Computed values

With r2SCAN+U, we obtain for orthorhombic KCoMnF7 (space group Imma, no. 74) a current spin polarization along the optimal direction of 0.0 %, a maximum altermagnetic splitting ΔE_max of 0.00 eV, an avg. altermagnetic splitting ΔE_avg of 0.000 eV and an energy of the lowest non-altermagnetic order relative to the lowest altermagnetic order of -13.3 meV per magnetic atom.
Calculations on rhombohedral GdFe3(BO3)4 (space group R32, no. 155) with r2SCAN+U yield a current spin polarization along the optimal direction of 0.0 %, a maximum altermagnetic splitting ΔE_max of 0.00 eV and an avg. altermagnetic splitting ΔE_avg of 0.000 eV.
Calculations on tetragonal LiFe2OF5 (space group I41md, no. 109) with r2SCAN+U yield a current spin polarization along the optimal direction of 0.0 %, a maximum altermagnetic splitting ΔE_max of 0.00 eV, an avg. altermagnetic splitting ΔE_avg of 0.000 eV and an energy of the lowest non-altermagnetic order relative to the lowest altermagnetic order of -34.8 meV per magnetic atom.
Calculations on trigonal SmCrTeO6 (space group P-31c, no. 163) with r2SCAN+U yield a current spin polarization along the optimal direction of 0.0 %, a maximum altermagnetic splitting ΔE_max of 0.00 eV and an avg. altermagnetic splitting ΔE_avg of 0.000 eV.